[r²SCAN] orthorhombic Ca6In5Al in Cmmm: unit cell volume (24 atoms) = 667.4 Å³, volume per atom = 27.81 Å³
[GGA-PBEsol] monoclinic SiGe in C2/m: unit cell volume = 343.0 Å³, number of formula units Z = 8
[vdW-DF3-opt2] orthorhombic OsOCl2 in Immm: unit cell volume = 145.8 Å³, number of formula units Z = 2
[PET-OMat-S (machine-learned potential)] tetragonal MnFePtNi5 in P4/mmm: unit cell volume = 94.57 Å³, number of formula units Z = 1
[r²SCAN] monoclinic Fr2RaNb2O7 in C2/m: unit cell volume (Z = 2) = 426.5 Å³, volume per atom = 17.77 Å³
[EAM (force field)] Ni2AgCu4 in Imm2: unit cell volume (Z = 2) = 177.0 Å³
[r²SCAN] tetragonal CaScSn6 in P4/mmm: unit cell volume (Z = 1) = 203.6 Å³
[r2SCAN+D3(BJ)-ATM] tetragonal CuAl3P2S2 in P-4m2: unit cell volume (Z = 1) = 153.9 Å³, volume per atom = 19.24 Å³